Computed values

- Cu3NiAl4 (P4/mmm): HSE unit cell volume (8 atoms) 102.1 Å³
- Ti2Sn (Cmmm): GGA-PBEsol unit cell volume 213.8 Å³, number of formula units Z 4
- AuInS<sub>2</sub> (Pccm, No. 49): r2SCAN+rVV10 cell volume (8 atoms) 190.3 Å³, volume per atom 23.79 Å³
- MgMoN<sub>2</sub> (P6<sub>3</sub>/mmc, No. 194): r2SCANh cell volume V (8 atoms) 76.40 Å³, volume per atom 9.550 Å³
- Cs2CuSnTeSe3 (Cm): HSE cell volume V 557.2 Å³, number of atoms in the cell 16, volume per atom 34.83 Å³
- MgCuGa (P-62m): optB86b-vdW unit cell volume 145.2 Å³, number of formula units Z 3
- ScVAsPO8 (Cm): GGA-PBEsol volume of the unit cell 278.5 Å³, number of formula units Z 2
- PdLiIn<sub>2</sub> (Fm-3m, No. 225): MACE-MPA-0 (machine-learned potential) unit cell volume 290.9 Å³, number of atoms in the cell 16
- MgHgSn<sub>2</sub>P<sub>4</sub> (I-4, No. 82): r2SCAN+rVV10 cell volume V 399.0 Å³, number of formula units Z 2
- FeNi<sub>2</sub> (P-3m1, No. 164): WC volume of the unit cell (3 atoms) 32.06 Å³, volume per atom 10.69 Å³
- In2SnTe (I-42d): GGA-PBEsol unit cell volume 573.6 Å³, number of formula units Z 4
- RuGe2 (I4/mcm): PET-OMat-S (machine-learned potential) unit cell volume (12 atoms) 189.2 Å³
- orthorhombic cesium sulphate: GGA-PBEsol unit-cell volume (Z = 4) 556.1 Å³
- SrSc<sub>7</sub>As<sub>4</sub>S<sub>4</sub> (Pmmm, No. 47): r²SCAN unit cell volume (16 atoms) 323.4 Å³
- SrCaCu<sub>2</sub>As<sub>2</sub> (P-3m1, No. 164): WC unit cell volume 124.6 Å³, number of formula units Z 1
- Hf2ZrS6 (C2/m): PBE+D3(BJ) cell volume 388.9 Å³, number of atoms in the cell 18, volume per atom 21.61 Å³
- ZnO (F-43m): GGA-PBE unit-cell volume 98.64 Å³, number of atoms in the cell 8
- Mg<sub>2</sub>SeTe (P3m1, No. 156): mBEEF unit cell volume 119.2 Å³, number of formula units Z 1
- AcON (C2/m, No. 12): r²SCAN unit-cell volume (Z = 4) 209.3 Å³
- Cd<sub>31</sub>CmPTe<sub>23</sub>S<sub>8</sub> (Cm, No. 8): r2SCAN+rVV10 unit-cell volume 4077 Å³, number of atoms in the cell 128
- MgCdHg4Te6 (P3m1): GGA-PBEsol unit cell volume 411.3 Å³, number of atoms in the cell 12
- zircon-type ZrSiO<sub>4</sub>: MACE-MPA-0 (machine-learned potential) cell volume (24 atoms) 272.7 Å³
- NbCd3 (Pm-3m): LAK conventional cell volume (4 atoms) 84.54 Å³
- YFeCo (Imma, No. 74): r²SCAN unit cell volume (Z = 4) 193.4 Å³